Task: estimate the r2SCAN+rVV10 result for Ba3VSe5 (space group Pnma).
Answer: volume of the conventional unit cell 1102 Å³, number of formula units Z 4 and volume per atom 30.62 Å³